Computed values

Calculations on Li₂Rb₂TeSe in Imma (+2% [001] uniaxial strain) with r2SCAN meta-GGA yield a longest distance from Te to its first shell of neighbours of 2.900 Å and a mean transverse strain of -0.481 %.